Simulation summary

Q: What does GGA-PBEsol give for Ge6SnSi3C6 (Pm) (+2% biaxial strain in the (001) plane)?
A: The avg. in-plane stress (+ = tension) is 6.536 GPa.

Task: estimate the HSE result for Ba4CaCu2O9C (Amm2).
Answer: computed direct band gap 2.38 eV and computed electronic band gap Eg with SOC included 2.09 eV

Q: What does HSE give for KFeH2P2O6 (P63mc)?
A: The maximum magnitude of the atomic-sphere moment μ(Fe) is 4.13 Bohr magnetons.

Q: What does HSE give for a vacant silver site (VAg) in Ag5KS3 (P-62c) (Wyckoff position 6g (0.47, 0, 0)) (remark: further charges may be stable)?
A: The trap level Et − Ev (-1/+1) is 0.18 eV and the trap depth Ec − Et (-1/+1) is 1.02 eV.

Task: estimate the r2SCAN+rVV10 result for Re2MoTe4 (P1).
Answer: energy above the hull (EAH) 8 meV/atom, cohesive energy per atom 4.79 eV per atom, density 9.23 g/cc and DFT+SOC formation energy -0.187 eV per atom

Task: estimate the r²SCAN result for the silicon–silicon complex (SiHf–SiHf) in zircon-type hafnium silicate (remark: some electrons of Si_Hf–Si_Hf(-4) may be the host's own; Si_Hf–Si_Hf(-4) may not be converged).
Answer: pair binding energy (energy released on pairing) for Si_Hf′′ + Si_Hf′′ ⇌ (Si_Hf-Si_Hf)′′′′ 0.78 eV

Task: estimate the r2SCAN+rVV10 result for MoWTeSeS2 (P3m1) (T/K = 600).
Answer: v_median of heat carriers along the axis of smallest κ 1.3 km s⁻¹ and median τph (heat carriers, lowest-κ direction) 67 ps

Experimentally, LiF (Fm-3m) has a band gap of 13.6 eV (direct, at zone centre).
Task: estimate the B3LYP result for rock salt lithium fluoride.
Answer: computed direct band gap 11.73 eV